Simulation summary

* Zn8Au in I4/mmm, tetragonal: r2SCAN mean Bader atomic volume of gold 20.9 Å³, mean Bader atomic volume of zinc 13.7 Å³
* Ca3Cs4H10 in I4/mmm, tetragonal: r2SCAN mh* (ab plane) 1.2 mₑ, hole effective mass along the c axis 21 mₑ
* ZnRh2Ti in P4/mmm, tetragonal: r2SCAN electric field gradient (EFG) Vzz at zinc nuclei 0.20 ×10²¹ V/m², EFG asymmetry parameter η at the Zn site 0.00, absolute value of eQV_zz/h at the zinc nucleus 0.583 MHz, Zn NQR frequency ν_NQR (highest line) 0.175 MHz
* double perovskite OsFeCa2O6 in P2_1/c, monoclinic: PBEsol+U maximum site-projected spin moment 4.154 μB